DFT results

According to r²SCAN+rVV10 with HSE06 band edges, I41/amd WB(001) on P-1 In4Sn3O12(01-1) (remark: this method failed a lab check: a barrier's change between two metals on one substrate) has an n-type barrier height of -0.00443 eV and a p-type barrier height of 2.78 eV.
At the HSE06 with spin–orbit coupling level, electrons in the conduction band of monoclinic rhodium diantimonide [P2₁/c] shows a Seebeck coefficient (1e+18 cm⁻³ doping, 900 K) of 16 μV K⁻¹, a Seebeck coefficient (1e+19 cm⁻³ doping, 900 K) of -12 μV K⁻¹, a Seebeck coefficient (1e+20 cm⁻³ doping, 900 K) of -193 μV K⁻¹ and a Seebeck coefficient (1e+21 cm⁻³ doping, 900 K) of -139 μV K⁻¹.
According to PET-OMat-S+D3(BJ) (machine-learned potential), orthorhombic germanium ditelluride [Fdd2] has an atomic volume of 35 Å3/atom.
According to r²SCAN with HSE06 band edges, Al_Ti in triclinic SnTiCa₂Si₂O₁₀ [P1̄] has a PL FWHM (300 K, electron capture, initial charge 0) of 0.75 eV.